{"compound": "HfNi₄B₄", "space_group": "P4₂/nmc", "method": "r²SCAN", "colour CIELAB (L*)": 80, "colour CIELAB (a*)": -4, "colour CIELAB (b*)": 14, "colour CIELAB (C*)": 15}
{"compound": "Mo2Pd3Pt2", "space_group": "C2/m", "method": "r²SCAN", "colour CIELAB (L*)": 85, "colour CIELAB (a*)": 0.00, "colour CIELAB (b*)": 0.00, "colour CIELAB (C*)": 0.00}